## W<sub>2</sub>CuRuIr<sub>2</sub>Rh<sub>2</sub> in C222, No. 21
LDA results
remark: doubtful: it includes the strain energy of another functional's geometry
energy of mixing from WCuIrRh and WRuIrRh in the I-4m2 structure: 16.14 meV/atom